First-principles data

MS1 run on B2 AlPd (Pm-3m, #221) finished: volume of the conventional unit cell (2 atoms) = 28.23 Å³
PBEsol run on TaNbCN (P-3m1) finished: volume of the conventional unit cell = 88.74 Å³, number of formula units Z = 2
PBEsol run on WV2HfN4 (Pmm2, #25) finished: volume of the conventional unit cell = 76.45 Å³, number of formula units Z = 1, volume per atom = 9.556 Å³
SevenNet-l3i5 (machine-learned potential) run on TaZnNdSrO6 (F-43m, #216) (remark: not the ground state) finished: volume of the conventional unit cell (Z = 4) = 522.5 Å³
PET-OMat-S+D3(BJ) (machine-learned potential) run on GaNbO4 (gallium orthoniobate) (Cmmm, #65) finished: volume of the conventional unit cell = 134.7 Å³, number of formula units Z = 2, volume per atom = 11.22 Å³
r²SCAN+rVV10 run on BiNa2KO4 (P2/c, #13) finished: volume of the conventional unit cell (Z = 2) = 223.8 Å³
PBEsol run on Hg8Ni (I4/mmm, #139) finished: volume of the conventional unit cell = 376.5 Å³, number of atoms in the cell = 18
rSCAN run on CsIF6 (cesium hexafluoroiodate(V)) (R-3, #148) finished: volume of the conventional unit cell (hexagonal axes, 24 atoms) = 450.1 Å³